Computed values

formula, symmetry, method, result
Pb3SeTe2, P-3m1, DFT (LDA), cell volume (6 atoms) 183.3 Å³
Ga7Te10, R32, r2SCAN+rVV10, cell volume (hexagonal axes) 3207 Å³; number of formula units Z 6
triclinic Al₂Ga₂Te₅Se, "P1, no. 1", DFT-HSE06, cell volume 309.3 Å³; number of formula units Z 1; volume per atom 30.93 Å³
tetragonal MoV₂, "I4/mmm, no. 139", r2SCAN+SOC, cell volume 83.67 Å³; number of atoms in the cell 6
BSb, P63/mmc, rev-vdW-DF2, cell volume (Z = 2) 93.61 Å³
cubic VRu₂Ge, "Fm3̄m, no. 225", "PET-OMat (a learned potential that was trained on PBE), at its own relaxed structure and not DFT's", cell volume (16 atoms) 218.9 Å³
hexagonal MgCsSb, "P6₃/mmc, no. 194", r2SCAN+rVV10, cell volume 241.7 Å³; number of formula units Z 2
Ba2Zn(BO3)F3, R3m, DFT-r2SCAN, "cell volume (hexagonal axes, Z = 3) 406.5 Å³"
trigonal Al₇TiB₄, "P3̄m1, no. 164", DFT-r2SCAN, cell volume (Z = 1) 150.8 Å³
tetragonal ScYLa, "P4/nmm, no. 129", DFT-r2SCAN, cell volume 194.1 Å³; number of atoms in the cell 6
rhombohedral MgNa₂C₂O₆, "R3̄m, no. 166", DFT-HSE06, "cell volume (hexagonal axes, Z = 3) 353.5 Å³"
Ti3InB, Pm-3m, DFT (LDA), cell volume 76.51 Å³; number of formula units Z 1
monoclinic GaAl₅In₂Se₄S₄, "Cm, no. 8", HSE06+D3, cell volume (32 atoms) 788.9 Å³
tetragonal Ge₃SnSeTe₃, "P4/mmm, no. 123", DFT-r2SCAN, cell volume 217.4 Å³; number of formula units Z 1
monoclinic SnFe₅N₆, "C2/m, no. 12", DFT-PBEsol, cell volume (24 atoms) 215.7 Å³
cubic CuAgScSi, "F4̄3m, no. 216", DFT-PBEsol, cell volume (16 atoms) 243.9 Å³
Sr4Bi2S, I4/mmm, MACE-MPA-0 (machine-learned potential), cell volume 539.4 Å³; number of atoms in the cell 14
trigonal MoTaSTe₃, "P3m1, no. 156", rVV10, cell volume 151.5 Å³; number of formula units Z 1; volume per atom 25.26 Å³
monoclinic BaGeAs₂O₈, "C2/m, no. 12", SevenNet-l3i5 (machine-learned potential), cell volume 355.6 Å³; number of atoms in the cell 24; volume per atom 14.82 Å³
monoclinic WNb₂CN₂, "Pm, no. 6", DFT-PBEsol, cell volume 66.94 Å³; number of formula units Z 1
cubic NbBaO₃, -, PET-OMAD-S (machine-learned potential), cell volume 67.90 Å³; number of formula units Z 1
Hf2SnSb3, P-4m2, r2SCAN+SOC, cell volume 142.7 Å³; number of atoms in the cell 6; volume per atom 23.78 Å³
cubic SnGe, "F4̄3m, no. 216", DFT-PBE, cell volume 239.0 Å³; number of formula units Z 4
orthorhombic Nb₃CN₂, "Amm2, no. 38", DFT-r2SCAN, cell volume 140.7 Å³; number of formula units Z 2; volume per atom 11.72 Å³
tetragonal Ga₄TiHf₃Sb₄, "I4mm, no. 107", DFT-r2SCAN, cell volume 497.9 Å³; number of formula units Z 2
tetragonal PdWV, "P4/nmm, no. 129", DFT-r2SCAN, cell volume 88.15 Å³; number of atoms in the cell 6
monoclinic Cd₅SSeTe₃, "Cm, no. 8", DFT-PBEsol, cell volume 615.6 Å³; number of formula units Z 2
SnO2, C2/m, PET-OMat-S (machine-learned potential), cell volume (18 atoms) 263.7 Å³; volume per atom 14.65 Å³
α-bismuth selenide, -, r2SCAN+D4, cell volume (hexagonal axes) 438.1 Å³; number of formula units Z 3; volume per atom 29.21 Å³
CdI2-type tin diselenide, -, r2SCAN+rVV10, cell volume (3 atoms) 78.99 Å³
rhombohedral Ag₃Au, "R3̄m, no. 166", DFT-PBE, "cell volume (hexagonal axes, 12 atoms) 212.8 Å³"
monoclinic InGaBAlP₄, "Pm, no. 6", HSE12s, cell volume (Z = 1) 153.4 Å³